| formula | symmetry | functional | result |
|---|---|---|---|
| NaCuF3 | #2 | r2SCAN meta-GGA | unit-cell volume (20 atoms) 233.4 Å³; volume per atom 11.67 Å³ |
| Gd2BeO4 | P21/c | r2SCAN meta-GGA | unit-cell volume 321.7 Å³; number of formula units Z 4 |